Computed values

rev-vdW-DF2 gives molybdomenite (lead selenite) a unit-cell volume of 159.5 Å³ and a number of atoms in the cell of 10.

PET-OMat-S (machine-learned potential) gives MgCdSe2 in P-4m2 a conventional cell volume of 227.1 Å³ and a number of atoms in the cell of 8.

AM05 gives TlBiCl4 in Cmmm a volume of the conventional unit cell of 429.6 Å³, a number of atoms in the cell of 12 and a volume per atom of 35.80 Å³.

GGA-PBE predicts that TiCoGa in P-62m has a unit-cell volume of 122.8 Å³ and a number of atoms in the cell of 9.

r²SCAN gives Ta3B2S in P63/mmc a cell volume V (Z = 2) of 160.1 Å³.

rev-vdW-DF2 gives Pb3TaPO8 in R3m a unit-cell volume (hexagonal axes, 39 atoms) of 586.7 Å³.

optB86b-vdW predicts that AgPb2Au3S4 in P-1 has a volume of the conventional unit cell of 240.6 Å³ and a number of atoms in the cell of 10.

HSE06 gives cubic perovskite lithium tantalate a cell volume (Z = 1) of 60.37 Å³.

rev-vdW-DF2 gives Ta2MoWS3Se5 in Cm a volume of the conventional unit cell of 488.2 Å³ and a number of atoms in the cell of 24.

HSE06 gives HfAg5 in P4/mmm a volume of the unit cell (6 atoms) of 110.4 Å³.

r²SCAN predicts that Li3Ba2TaN4 in C2/c has a conventional cell volume of 616.8 Å³ and a number of formula units Z of 4.

LDA gives L10 iron platinum a volume of the conventional unit cell of 26.14 Å³ and a number of atoms in the cell of 2.

PET-MAD-S 1.6 (machine-learned potential) gives NaAlSi in P4/nmm a volume of the conventional unit cell of 123.6 Å³ and a number of atoms in the cell of 6.

r²SCAN gives Ga3Al5N8 in Pm a cell volume V of 172.3 Å³ and a number of formula units Z of 1.

PET-OMat-S (machine-learned potential) gives HfFeIrAl in F-43m a conventional cell volume (16 atoms) of 235.2 Å³.

PET-OMat-S (machine-learned potential) gives HfAuGa in F-43m a unit cell volume (12 atoms) of 245.8 Å³.

MACE-MPA-0 (machine-learned potential) gives Pd2AuBi4 in R-3m a unit-cell volume (hexagonal axes) of 540.9 Å³ and a number of formula units Z of 3.

HISS predicts that K2CuF2Br2 in C2/m has a volume of the unit cell of 319.1 Å³, a number of atoms in the cell of 14 and a volume per atom of 22.79 Å³.

rVV10 gives C26H10N4Te4 in P-1 a unit cell volume of 597.3 Å³, a number of atoms in the cell of 44 and a volume per atom of 13.57 Å³.

GGA-PBEsol predicts that HfSi in Cmmm has a unit cell volume of 67.99 Å³, a number of atoms in the cell of 4 and a volume per atom of 17.00 Å³.

r2SCAN+U predicts that Co7(CO3)(P2O7)3 in P-1 has a cell volume of 837.5 Å³ and a number of atoms in the cell of 76.

rev-vdW-DF2 predicts that CdSnSi2O6 in R-3 has a unit cell volume (hexagonal axes) of 743.7 Å³ and a number of atoms in the cell of 60.

GGA-PBEsol predicts that SrCaZrPbO6 in R3 has a unit cell volume (hexagonal axes, 30 atoms) of 417.8 Å³.

r2SCAN+rVV10 predicts that Ta3Nb3Te8 in P-6 has a conventional cell volume (14 atoms) of 361.8 Å³.